Computed values

formula  space group  functional  wavenumber of the highest vibrational mode at the Brillouin zone center with TO–LO splitting [cm⁻¹]
Mg2MnNb2O8  C2/c  r²SCAN+U, with HSE06's ε∞  862